Calculated properties

With r²SCAN, we obtain for Ni5GaAl2 (I4/mmm) an unscreened Drude plasma energy of 5.01 eV, a minimum Drude plasma frequency over polarization directions of 4.43 eV, an energy of the lowest-lying plasmon of 17.11 eV, a localized surface plasmon resonance quality factor −ε1/ε2 at 633 nm of 0.29, an αs (opaque sample) of 40 % and a visible light transmission (VLT) through a 10 nm film of 33 %.